Ra<sub>2</sub>CaRuO<sub>6</sub> [Fm-3m]
functional: r2SCAN
bare Drude plasma energy: 0.76 eV
lowest plasmon energy: 0.71 eV
transparency window width above the plasmon energy: 0.33 eV
solar absorptance at zero transmittance: 76 %
light transmittance τ<sub>v</sub> of a 10 nm layer: 61 %
mean imaginary part of the interband dielectric function from 800 to 2500 nm: 2.3

Rb<sub>2</sub>PaW<sub>3</sub>O<sub>12</sub> [R-3m]
functional: r2SCAN
average partial charge on rubidium by Bader partitioning: 0.92 e
average partial charge on protactinium by Bader partitioning: 2.98 e
average partial charge on tungsten by Bader partitioning: 3.11 e
average partial charge on oxygen by Bader partitioning: -1.18 e